First-principles data

Task: estimate the r2SCAN+rVV10 result for rhombohedral Rb3LiMgCl6 [No. 167].
Answer: magnetic moment per formula unit 0.00 μB

Q: What does RPBE give for monoclinic CeMoO4Cl [No. 7]?
A: The total spin moment per formula unit is 1.00 μB.

Task: estimate the r²SCAN result for Cs16Rb8La8H4OF42 [P1].
Answer: magnetic moment per formula unit 0.00 μB

Task: estimate the r2SCAN+U result for CuCo3O4 [C2/m].
Answer: total magnetic moment 2.0 μB/formula unit

Q: What does GGA-PBEsol give for cubic Ru2MnSn [No. 225] (remark: not the ground state)?
A: The magnetic moment is 3.07 μB per formula unit.

Task: estimate the r²SCAN result for spinel LiNi2O4 (remark: the magnetic order is undecided).
Answer: net moment 0.00 μB/formula unit

Task: estimate the DFT-LDA result for tetragonal CoPt2Ni2 [No. 107] (remark: another spin order may be lower).
Answer: net magnetic moment per formula unit 3.59 μB

Task: estimate the r²SCAN result for NiMnTeO6 [P42nm] (remark: the magnetic order is undecided).
Answer: net moment 5.00 μB/formula unit